Computed values

According to r²SCAN, ZnNbN₂ (space group R3m) has a density of 6.88 g/cm³ and an energy above competing phases of 141 meV/atom.
According to PBEsol+DMFT at 600 K with a fixed double counting, paramagnetic, Sr₂Cu₃O₅ (space group Cmmm) (double counting: fixed, kelvin: 600) has a mass enhancement by DMFT of 3.3, an electronic heat capacity coefficient γ by DMFT, per formula unit of 32.6 mJ/(mol K²), a paramagnet's largest lasting local moment along one axis by DMFT of 0.5 μB and a largest instantaneous local moment along one axis by DMFT of 0.85 μB.
At the r2SCAN+rVV10 level, Ni₃TlIn₂ (space group P6/mmm) shows a volume of 17.1 Å³/atom.
According to HSE06, Li₂PdCl₄ (space group C2/m) has a calculated band gap of 2.41 eV.
At the r2SCAN+rVV10 level, cadmium monochloride (space group Cmc2₁) shows a density of 4.54 g/cm³ and a cohesive energy of 2.32 eV/atom.
At the r²SCAN level, Na3FeO3 (space group P-1) shows a largest atomic moment of 3.53 μB, a magnetisation of 0.00 T and a lead of parallel spins over the best other order of -93 meV per magnetic atom.
At the r2SCAN+rVV10 level, lithium platinate (space group C2/m) shows a net magnetic moment of 0.00 μB/atom.
At the r2SCAN+U+rVV10 level, MnTcO3 (space group R3c) shows a calculated least direct gap of 1.51 eV.